formula, symmetry, system, method, remark, result
Ta4Ir5Zn, P4/mmm, -, DFT (PBEsol), -, elastic stiffness c33 404.6 GPa; elastic stiffness c44 142.4 GPa; Poisson's ratio (Hill) 0.326; polycrystalline longitudinal sound velocity 4.724 km/s; transverse acoustic velocity v_T in polycrystalline form 2.398 km/s; elastic Debye temperature θ_D 322.9 K
Cu3SbF12, "Im-3m, no. 229", -, DFT (r2SCAN), -, D(E_F) 0.37 per eV per atom
InAl2BSb4, "P3m1, no. 156", -, DFT (PBEsol), -, bulk modulus 55 GPa
V3Mn2Fe, "P4/mmm, no. 123", -, optB88-vdW+SOC, -, net magnetization 0.1 μ_B/atom
CaFeGe2, "Cmcm, no. 63", -, DFT (r2SCAN), -, cell parameter a 4.378 angstrom; b lattice parameter 17.23 angstrom; c lattice constant 4.108 angstrom; density ρ 5.170 g/cc; nearest-neighbor distance averaged over all atoms 2.580 angstrom
CrPt4, "I4/m, no. 87", -, AM05, not the ground state, density of electronic states g(E) within roughly 0.2 eV on either side of the Fermi level 1.570 states/eV per atom; spin polarization ratio near the Fermi energy 26.58 %; maximum local spin moment 2.459 μ_B
C13H17Cl2NO, "P21, no. 4", -, hybrid DFT (HSE06), -, calculated lowest direct bandgap 5.11 eV; calculated band gap with SOC 5.08 eV
As2S5, Fdd2, -, r2SCAN+rVV10, -, linear strain along a (%) per 1% increase in volume 0.40; percent change in lattice parameter b per 1% change in volume 0.12; axial strain ε_c (%) at a volume strain of 1% 0.49
zinc metatitanate (10−14)/titanium(0001) interface, -, -, r2SCAN+rVV10 with HSE06 band edges, -, electron Schottky barrier 0.84 eV
K3GdAs2S8, "C2/c, no. 15", -, r2SCAN+rVV10, -, shortest As–S bond length 2.13 angstrom; shortest Gd–S bond length 2.79 angstrom; shortest K–S bond length 3.12 angstrom
V6GeSb, "Pm-3, no. 200", "(100)-oriented surface, V2Sb-terminated, with V beneath", DFT (r2SCAN), -, work function φ 4.1 eV
3R-NbSe2, R3m, -, r2SCAN+rVV10, -, vibrational contribution to the free energy at 50 K 32 meV per atom; vibrational contribution to the free energy at 100 K 29 meV per atom; vibrational contribution to the free energy at 200 K 12 meV per atom; vibrational contribution to the free energy at 298 K -17 meV per atom; vibrational contribution to the free energy at 600 K -146 meV per atom; vibrational contribution to the free energy at 1000 K -376 meV per atom